Simulation summary

In the lab, CdS (P63mc) shows a shear modulus of 15 GPa, a Young's modulus of 41 GPa (polycrystal, 298 K), a longitudinal speed of sound of 4.5 km/s (single crystal, 300 K, piezoelectrically active mode), a transverse speed of sound of 1.79 km/s and a Debye temperature of 219 K. In the lab, CdS (hexagonal, P63mc) shows a Poisson's ratio of 0.38 (293 K, polycrystal average from single-crystal data). When cadmium sulfide (space group Cmc2_1, orthorhombic) is calculated with PET-OMAD-S (machine-learned potential), the shear modulus (Hill average) is 16.58 GPa, the Young's modulus (Hill average) is 45.57 GPa, the Poisson's ratio (Hill average) is 0.374, the longitudinal speed of sound in a polycrystal is 4.120 km/s, the transverse speed of sound in a polycrystal is 1.850 km/s and the elastic Debye temperature is 213.2 K.

We ran r2SCAN+rVV10 on Mn2PtTe3I2 (space group P-3m1, trigonal) and found that its calculated band gap is 0.5 eV.

When a Na(i) center in Na5LuMo4O16 (space group I4_1/a, tetragonal) is calculated with r2SCAN, the binding energy of one added Na atom is -0.26 eV, the voltage for one added Na atom is -0.26 V, the volume that one added Na atom takes up is 7.9 Å³, the change of the cell's net moment with one Na atom added is 1 μB and the voltage at which the first Na enters is -0.26 V.

We ran PET-MAD-S 1.6 (machine-learned potential) on 2H-SiC (space group P63mc) (-1.2% uniaxial strain along [0001]) and found that its energy relative to the unstrained cell is 2.333 meV/atom and its uniaxial stress, positive in tension is -6.026 GPa.